First-principles data

1. ZrSnO4 (space group P2/c): G₀W₀@r2SCAN computed band gap by G0W0 5.71 eV